Within r2SCAN+rVV10, PbAc2Si2S8 (Cc) is found to have a unit cell volume (52 atoms) of 1346 Å³.
Sn3PtS8 (R-3m) was studied in rev-vdW-DF2, where its unit cell volume (hexagonal axes, 36 atoms) equals 812.4 Å³.
LaAg4Ga8 (I4/mmm) was studied in r2SCAN, where its unit cell volume equals 480.2 Å³ and its number of atoms in the cell equals 26.
Within LDA, Ge5SSe3Te (R3m) (remark: doubtful: it relaxed to a cell whose proportions differ from the given one's by over 8%) is found to have a unit cell volume (hexagonal axes) of 665.7 Å³ and a number of formula units Z of 3.
Mo₂S₃Se (P3m1) was studied in r2SCAN+D3(BJ), where its unit cell volume (12 atoms) equals 221.9 Å³.
Ga₅FeOs₄ (P4/mmm) was studied in PBEsol, where its unit cell volume equals 133.3 Å³ and its number of formula units Z equals 1.
Within r2SCAN, In₂Co₂Si₃ (P-3m1) is found to have a unit cell volume (Z = 11) of 1239 Å³.
Within r2SCAN, RuMn₂MgC (P4/mmm) is found to have a unit cell volume of 65.75 Å³ and a number of atoms in the cell of 5.
Hf₂CoSe₆ (P-3m1) was studied in r2SCAN+rVV10, where its unit cell volume equals 819.4 Å³ and its number of formula units Z equals 4.
Fe2VO5 (C2/c) was studied in HSE06, where its unit cell volume equals 390.1 Å³ and its number of atoms in the cell equals 32.
Within r2SCAN, MgGaAlSe₄ (R3m) is found to have a unit cell volume (hexagonal axes, Z = 3) of 502.1 Å³ and a volume per atom of 23.91 Å³.
Within r2SCAN, RhCu₂K₃F₉ (P-3m1) is found to have a unit cell volume of 202.7 Å³ and a number of formula units Z of 1.
Within PBE, full-Heusler VRu₂Ge is found to have a unit cell volume (Z = 4) of 218.9 Å³.
Within r2SCAN, Ir₃ZrHf₂ (Cmmm) is found to have a unit cell volume (Z = 2) of 210.7 Å³.
Within r2SCAN, Sc₂TiLa₃O₉ (Cmmm) is found to have a unit cell volume of 392.4 Å³ and a number of formula units Z of 2.
VFeO₄ (P3₁21) was studied in r2SCAN, where its unit cell volume equals 294.5 Å³ and its number of atoms in the cell equals 18.